Calculated properties

SnCdRb2Se4 (space group I-42m) by r²SCAN with spin–orbit coupling => spin splitting of the valence band 0.00 meV, conduction-band spin splitting 0.00 meV